* KNbO3/La0.5Y0.5ScO3 on Ba0.5Sr0.5TiO3(001): a dielectric-dependent hybrid+SOC (remark: this method failed a lab check: barrier for electrons) ΔEc (La0.5Y0.5ScO3 relative to KNbO3) 3.34 eV